We ran r2SCAN meta-GGA on Ba2YCu2InO7 in P4/mmm (remark: has imaginary modes; without LO-TO splitting) and found that its highest Γ-point phonon frequency is 621 cm^-1.